Mg$_2$PtSn$_2$ in P$\bar{1}$, no. 2 was studied in r²SCAN, where its elastic modulus c$_{44}$ equals 31.3 GPa, its elastic modulus c$_{55}$ equals 2.7 GPa, its elastic modulus c$_{66}$ equals 23.0 GPa, its elastic modulus c$_{14}$ equals 5.6 GPa, its elastic modulus c$_{15}$ equals 0.8 GPa and its elastic modulus c$_{16}$ equals -0.2 GPa.
MgCrP$_2$O$_7$ in C2, no. 5 was studied in r²SCAN+U and HSE06 (remark: signs depend on the cell's orientation), where its piezoelectric coefficient e14 equals -0.99 C/m2, its piezoelectric coefficient e16 equals 0.11 C/m2, its piezoelectric coefficient e21 equals -0.11 C/m2, its piezoelectric coefficient e22 equals 0.03 C/m2, its piezoelectric coefficient e23 equals -0.01 C/m2 and its piezoelectric coefficient e25 equals 0.07 C/m2.
Within r²SCAN+rVV10, γ-AgI(110)/tetragonal InGaSb$_2$(100) [zincblende (110)], coincidence cell 3 is found to have an interface separation work (W$_{sep}$) of 0.33 J/m^2, a shortest interfacial contact distance of 2.67 Å and an interface dipole of 0.74 eV.
Al$_7$S$_{10}$ in R32, no. 155 was studied in r²SCAN, where its band gap pressure coefficient equals 77.8 meV/GPa, its calculated change in band gap per unit volumetric strain equals -1.96 eV, its calculated change in the smallest direct energy gap per unit volumetric strain equals -1.90 eV and its hydrostatic bulk modulus equals 25.2 GPa.
Within r²SCAN+rVV10, Ba$_2$CuAsO in P2$_1$/m, no. 11 is found to have an electron DOS effective mass of 1.9 m_0, a conduction-band effective DOS at 300 K of 6.7e+19 per cm³, a splitting between the lowest and second-lowest conduction bands of 0.00 eV, a hole effective mass of 0.48 m_0, a hole density-of-states effective mass of 1.3 m_0 and a 300 K effective density of valence-band states N$_V$ of 3.6e+19 per cm³.
ScBiFe$_2$O$_6$ in R3, no. 146 (ferromagnetic (0001) planes stacked antiferromagnetically) was studied in rVV10+U, where its highest spin moment of any atom equals 4.168 μB.
Ba3O in R-3 was studied in r²SCAN, where its maximum local magnetic moment equals 0.06 μB, its saturation magnetization equals 0.08 T and its absolute DOS spin polarization at E$_F$ equals 52 %.
Within r²SCAN, TiTa4Nb3 in Pmmm is found to have a Ti spin moment magnitude (with SOC) of 0.49 μB.
Within r²SCAN, BaNiSi$_3$ in I4mm, no. 107 is found to have an ε″ (interband, 0.5 eV) of 59, an ε″ (interband, 0.75 eV) of 37, an ε″ (interband, 1 eV) of 35, an ε″ (interband, 1.25 eV) of 20, an ε″ (interband, 1.5 eV) of 14 and an ε″ (interband, 2 eV) of 15.
Within r²SCAN+U, CoGeRuO6 in P-31c (at 300 K) (remark: metallic, and in good metals electrons carry most of the heat; the lattice part leaves out scattering by electrons, so may be too high) is found to have a κ$_{ph}$ of 8.6 W m-1 K-1, a κ$_{lat}$ without phonon-isotope scattering of 8.7 W m-1 K-1, a polycrystalline lattice thermal conductivity (100 nm grain size) of 5.6 W m-1 K-1, a thermal diffusivity of the lattice of 2.9 mm²/s, a constant-volume volumetric heat capacity ρc_v of 3.01 MJ/(m³ K) and a heat-capacity-weighted mean anharmonic linewidth relative to frequency (%) of 1.8.
Within HSE06 + SOC, positive charge carriers (holes) in Na$_2$PdSe$_2$ in Cmc2$_1$, no. 36 is found to have a S (300 K, doping 1e+18 cm⁻³) of 562 uV/K, a S (300 K, doping 1e+19 cm⁻³) of 366 uV/K, a S (300 K, doping 1e+20 cm⁻³) of 187 uV/K and a S (300 K, doping 1e+21 cm⁻³) of 56 uV/K.
TmV$_6$Sn$_6$ in P6/mmm, no. 191 was studied in r²SCAN, where its Tm 5d contribution to N(E$_F$) in states per eV per Tm atom equals 0.14, its V 3d contribution to N(E$_F$) in states per eV per V atom equals 0.50, its Sn 5s contribution to N(E$_F$) in states per eV per Sn atom equals 0.010 and its Sn 5p contribution to N(E$_F$) in states per eV per Sn atom equals 0.091.
Within r²SCAN, Li$_3$GdP$_2$ in P$\bar{3}$m1, no. 164 (600 K) is found to have a κ$_{ph}$ of 2.1 W m-1 K-1, a κ$_{lat}$ without phonon-isotope scattering of 2.1 W m-1 K-1, a polycrystalline lattice thermal conductivity (100 nm grain size) of 1.7 W m-1 K-1, a thermal diffusivity of the lattice of 0.86 mm²/s, a constant-volume volumetric heat capacity ρc_v of 2.42 MJ/(m³ K) and a heat-capacity-weighted mean anharmonic linewidth relative to frequency (%) of 6.3.
Within r²SCAN, Sr4Mg3Al in P4/mmm is found to have a ⟨V$_{Bader}$⟩(Sr) of 24.5 Å3, a ⟨V$_{Bader}$⟩(Mg) of 46.0 Å3 and a ⟨V$_{Bader}$⟩(Al) of 45.9 Å3.
the Mn$_2$Pt$_2$AlSi(1 0 $\bar{1}$) surface in P2$_1$/m, no. 11 was studied in r²SCAN, where its E$_{vac}$ − E$_F$ equals 4.5 eV.
Within G0W0 from r²SCAN, with spin-orbit coupling where it matters, averaged at 300 K, over all directions, TlYTe$_4$ in P4/mcc, no. 124 is found to have a ⟨m$_e$*⟩ (G₀W₀) of 0.43 m_0.
Within r²SCAN+rVV10, C$_2$H$_{10}$Ga$_2$Ge$_4$N$_2$O$_{12}$ in P$\bar{1}$, no. 2 is found to have an elastic modulus c$_{44}$ of 17.8 GPa, an elastic modulus c$_{55}$ of 38.8 GPa, an elastic modulus c$_{66}$ of 26.8 GPa, an elastic modulus c$_{14}$ of -3.0 GPa, an elastic modulus c$_{15}$ of 16.9 GPa and an elastic modulus c$_{16}$ of 7.1 GPa.
Within GW (G0W0 from r²SCAN), Ba$_2$ZnSi$_2$O$_7$ in C2/c, no. 15 is found to have a calculated bandgap of 7.0 eV.
Within r²SCAN, AgCrTiS$_4$ in P2/m, no. 10 is found to have a cell volume per atom of 19 A^3/atom.
Within r²SCAN, K$_2$ZnP$_4$O$_{12}$ in Cc, no. 9 is found to have a ΔE$_{hull}$ of 5 meV/atom, a cohesive energy of the solid of 5.02 eV/atom and a density of 2.94 g/cc.
Within HSE06 + SOC, BaBiSe$_2$F in P4/nmm, no. 129 is found to have an undoped thermopower at 300 K with ∇T along a of -422 uV/K, an undoped thermopower at 600 K with ∇T along a of -274 uV/K and an undoped thermopower at 900 K with ∇T along a of -229 uV/K.
Within r²SCAN, Hf$_4$GaC$_2$Se in P$\bar{6}$m2, no. 187 is found to have an electron occupation of the 5d subshell per hafnium atom of 2.9, a band center ε_5d − E$_F$ of occupied Hf states of -3.36 eV, an electron occupation of the 4s subshell per gallium atom of 1.2, a band center ε_4s − E$_F$ of occupied Ga states of -5.95 eV, an electron occupation of the 4p subshell per gallium atom of 2.2 and a band center ε_4p − E$_F$ of occupied Ga states of -2.15 eV.
B$_2$PAs in P$\bar{4}$m2, no. 115 (P = 4 GPa) was studied in PBEsol (remark: without LO-TO splitting), where its maximum zone-center phonon frequency (no LO-TO splitting) equals 776 cm^-1.
I-42d AgGaTe2(101) on I-42d AgAlTe2(101), fit 2 was studied in r²SCAN+rVV10 with dielectric-dependent hybrid r²SCAN band edges (remark: not checked against measurements), where its valence band offset of AgGaTe$_2$ with respect to AgAlTe$_2$ equals 0.33 eV and its conduction band offset of AgGaTe$_2$ with respect to AgAlTe$_2$ equals -0.80 eV.